{"compound": "LaSb3Se6", "space_group": "P21/m", "method": "r²SCAN+rVV10", "unit cell volume (20 atoms) [Å³]": 576.0}
{"compound": "monoclinic bismuth vanadium oxide BiV3O6", "space_group": "P21/c, #14", "method": "r²SCAN+U+rVV10", "unit cell volume [Å³]": 904.0, "number of atoms in the cell": 80}
{"compound": "rhombohedral zirconium titanium telluride ZrTi3Te8", "space_group": "R-3m, #166", "method": "r²SCAN+D3(BJ)", "unit cell volume (hexagonal axes) [Å³]": 1044, "number of formula units Z": 3}
{"compound": "cubic Co-Rh compound Co2Rh", "space_group": "Fd-3m, #227", "method": "r2SCAN", "unit cell volume [Å³]": 288.2, "number of formula units Z": 8, "volume per atom [Å³]": 12.01}
{"compound": "monoclinic Co-Ni-Al compound CoNiAl2", "space_group": "P2/m, #10", "method": "PBE", "unit cell volume [Å³]": 142.4, "number of atoms in the cell": 12}
{"compound": "monoclinic sodium copper niobium sulfide NaCuNb2S4", "space_group": "P21/m, #11", "method": "r2SCAN", "unit cell volume [Å³]": 287.0, "number of formula units Z": 2}
{"compound": "rhombohedral Y-Pt-Zn-Al compound YPt4Zn2Al", "space_group": "R-3m, #166", "method": "r2SCAN", "unit cell volume (hexagonal axes, 24 atoms) [Å³]": 395.3}
{"compound": "orthorhombic titanium cobalt boride TiCoB", "space_group": "Cmcm, #63", "method": "r2SCAN", "unit cell volume [Å³]": 127.4, "number of formula units Z": 4}
{"compound": "NbVN", "space_group": "P4/nmm", "method": "MACE-MPA-0 (machine-learned potential)", "unit cell volume [Å³]": 70.93, "number of atoms in the cell": 6}
{"compound": "rhombohedral chromium titanium niobium nitride CrTi2NbN4", "space_group": "R3m, #160", "method": "MACE-MPA-0 (machine-learned potential)", "volume of the conventional unit cell (hexagonal axes, Z = 3) [Å³]": 231.5, "volume per atom [Å³]": 9.645}
{"compound": "tetragonal K-Na-Li-Bi compound KNa2Li2Bi4", "space_group": "I4mm, #107", "method": "r²SCAN+rVV10", "volume of the conventional unit cell (Z = 2) [Å³]": 478.4}
{"compound": "trigonal Ga2AsSb", "space_group": "P3m1, #156", "method": "r2SCAN", "unit cell volume [Å³]": 103.1, "number of formula units Z": 1}
{"compound": "monoclinic Ca-Pt-In compound CaPt2In2", "space_group": "P21/m, #11", "method": "r2SCAN", "conventional cell volume [Å³]": 224.9, "number of atoms in the cell": 10}
{"compound": "cubic Ba-Pd-Ga compound BaPdGa", "space_group": "P213, #198", "method": "r2SCAN", "unit cell volume [Å³]": 327.4, "number of atoms in the cell": 12}
{"compound": "PdAl3", "space_group": "P21/m", "method": "r2SCAN", "cell volume (Z = 2) [Å³]": 122.8}
{"compound": "rhombohedral Zn4CdS2Se3", "space_group": "R3m, #160", "method": "PBEsol", "unit cell volume (hexagonal axes) [Å³]": 666.1, "number of atoms in the cell": 30}
{"compound": "trigonal indium gallium nitride InGaN2", "space_group": "P3m1, #156", "method": "LAK", "unit cell volume [Å³]": 111.8, "number of atoms in the cell": 8, "volume per atom [Å³]": 13.97}
{"compound": "tetragonal potassium aluminum telluride KAlTe2", "space_group": "I4/mcm, #140", "method": "r²SCAN+rVV10", "unit cell volume [Å³]": 507.2, "number of atoms in the cell": 16}
{"compound": "orthorhombic ZnHgSeTe", "space_group": "Pmn21, #31", "method": "LDA", "volume of the conventional unit cell [Å³]": 218.4, "number of formula units Z": 2, "volume per atom [Å³]": 27.30}
{"compound": "NaIn", "space_group": "Fd-3m", "method": "PBE+D3(BJ)", "unit cell volume (16 atoms) [Å³]": 387.8}
{"compound": "tetragonal SrZrO3", "space_group": "I4/mcm", "method": "r2SCAN", "volume of the conventional unit cell (Z = 4) [Å³]": 278.4}
{"compound": "orthorhombic Ti-Nb-Co compound TiNb2Co", "space_group": "Imm2, #44", "method": "PBEsol", "cell volume [Å³]": 121.7, "number of atoms in the cell": 8}
{"compound": "Mn2BrF3", "space_group": "P-3m1", "method": "r²SCAN+U+rVV10", "volume of the unit cell [Å³]": 214.6, "number of formula units Z": 2}
{"compound": "Rb2AgRhF6", "space_group": "Fm-3m", "method": "rev-vdW-DF2", "unit cell volume [Å³]": 659.4, "number of atoms in the cell": 40}
{"compound": "rhombohedral iridium germanide IrGe", "space_group": "R-3m, #166", "method": "PBEsol", "volume of the unit cell (hexagonal axes, Z = 6) [Å³]": 198.3, "volume per atom [Å³]": 16.52}
{"compound": "Cd2ZnTe3", "space_group": "P3m1", "method": "PBE", "cell volume V (Z = 1) [Å³]": 203.8, "volume per atom [Å³]": 33.97}
{"compound": "3R-MoSe2", "space_group": "R3m", "method": "r²SCAN+D3(BJ)", "unit cell volume (hexagonal axes, Z = 3) [Å³]": 184.1}
{"compound": "trigonal barium lead titanium oxide Ba2PbTi3O9", "space_group": "P-3m1, #164", "method": "r2SCAN", "volume of the conventional unit cell (Z = 1) [Å³]": 188.4, "volume per atom [Å³]": 12.56}
{"compound": "tetragonal Ga-Al-Bi compound Ga2Al3Bi5", "space_group": "I-4m2, #119", "method": "HISS", "cell volume [Å³]": 629.4, "number of atoms in the cell": 20}
{"compound": "trigonal tin silicide Sn2Si", "space_group": "P3m1, #156", "method": "GFN1-xTB (tight binding)", "conventional cell volume [Å³]": 177.6, "number of atoms in the cell": 6}
{"compound": "CuHg2AlS4", "space_group": "I-42m", "method": "PET-OMAD-S (machine-learned potential)", "cell volume [Å³]": 342.1, "number of atoms in the cell": 16}
{"compound": "monoclinic calcium magnesium aluminum nitride CaMg2Al2N4", "space_group": "Cm, #8", "method": "HSE06", "conventional cell volume [Å³]": 214.6, "number of atoms in the cell": 18}